Computed values

We ran r²SCAN fit to orders on AuCrS2 (P6_3/mmc) (transition: Néel) and found that its mean-field Néel temperature by the fit to orders is 141 K, its Curie-Weiss temperature by the fit to orders is 79 K, its magnon bandwidth by the fit to orders is 39 meV and its magnon speed by the fit to orders is 5.8 km/s. When CsNaNi2F6 (Amm2) (transition: Néel) is calculated with r²SCAN+rVV10 fit to orders, mean field, the mean-field Néel temperature by the fit to orders is 406 K. When VO(OH) (Pc) (transition: Néel) is calculated with r²SCAN+U fit to orders, mean field, the mean-field Néel temperature by the fit to orders is 227 K. When MnCr2O5 (C2/c) (transition: Néel) is calculated with r²SCAN fit to orders, the mean-field Néel temperature by the fit to orders is 278 K, the Curie-Weiss temperature by the fit to orders is -200 K, the magnon bandwidth by the fit to orders is 55 meV and the magnon speed by the fit to orders is 13.8 km/s. When Ba3Tc2O7 (I4/mmm) (transition: Néel) is calculated with r²SCAN fit to orders, mean field, the mean-field Néel temperature by the fit to orders is 1312 K. We ran r²SCAN+rVV10 fit to orders on Mn3SeS2 (I4/mmm) (transition: Néel) and found that its mean-field Néel temperature by the fit to orders is 326 K, its Curie-Weiss temperature by the fit to orders is -537 K, its magnon bandwidth by the fit to orders is 42 meV and its magnon speed by the fit to orders is 18.3 km/s. We ran r²SCAN+U fit to orders on Ba2Fe4Cr2O11 (R3) (transition: Néel) and found that its mean-field Néel temperature by the fit to orders is 1244 K, its Curie-Weiss temperature by the fit to orders is -1110 K, its magnon bandwidth by the fit to orders is 148 meV and its magnon speed by the fit to orders is 29.8 km/s. We ran r²SCAN fit to orders, mean field on RbNaMn2P2 (P4/nmm) (transition: Néel) and found that its mean-field Néel temperature by the fit to orders is 1613 K. When Mn2FeCl6 (P4_2/mnm) (transition: Néel) is calculated with r²SCAN+U+rVV10 fit to orders, the mean-field Néel temperature by the fit to orders is 142 K, the Curie-Weiss temperature by the fit to orders is -142 K, the magnon bandwidth by the fit to orders is 19 meV and the magnon speed by the fit to orders is 6.6 km/s. When 4H-SrMnO3 is calculated with r²SCAN+U+rVV10 fit to orders, mean field, the mean-field Néel temperature by the fit to orders is 276 K. When FeTcO3 (Pnma) (transition: Néel) is calculated with r²SCAN+U fit to orders, the mean-field Néel temperature by the fit to orders is 619 K and the Curie-Weiss temperature by the fit to orders is -599 K.